Q: What does a learned potential give for MgZnS2 (magnesium zinc sulfide) (No. 33) (pair: Mg Zn)?
A: The ML-potential energy change for the most favourable interchange of two atoms (ML-relaxed cells, not DFT-relaxed) is 0.00 eV and the lowest alternative site-ordering energy with the crystal as zero, by MLIP on cells optimised with the MLIP and not DFT (smallest cells, or any cell when clearly below zero) is -4 meV per atom.